Calculated properties

Formula & Symmetry & Case & Functional & Remark & Result \\
\hline
CsKNa$_{2}$Te$_{2}$ & P$\bar{3}$m1 & (10$\bar{1}$0) surface plane, 4.6 Å film & HSE06 & - & surface formation energy 0.42 J m⁻² \\
WTe$_{2}$/ZrS$_{2}$ heterobilayer & - & - & r2SCAN+rVV10 with HSE06 band edges & unreliable, as it has next to no gap; this method failed a lab check: barrier for holes & VBO (ZrS$_{2}$ − WTe$_{2}$) -2.05 eV \\
PdBi & P6$_{3}$/mmc & Bi and Pd on each other's sites, charge: 0 & r²SCAN & - & energy required to interchange two atoms on nearby lattice sites 2.69 eV \\
MnNbO$_{4}$ & I4$_{1}$md & - & r2SCAN+U & - & bulk modulus B 185 GPa \\